Calculated properties

Q: What does derived from AMSET without the carriers' screening of phonons (r²SCAN's bands fitted to HSE06's, with spin-orbit coupling), and from the phonons' Boltzmann equation (r²SCAN+rVV10) give for barium tin sulfide (BaSn₃S₄) (space group Pm, No. 6)?
A: The p-type zT_max at 900 K with κ_lat extrapolated from 300 K is 0.711.